rev-vdW-DF2 gives trigonal CaO6Rh2 (space group P-31m) a unit cell volume (9 atoms) of 112.5 Å³.

DFT-PBEsol predicts that hexagonal InPd2Zn (space group P6_3/mmc) has a unit cell volume of 136.2 Å³ and a number of atoms in the cell of 8.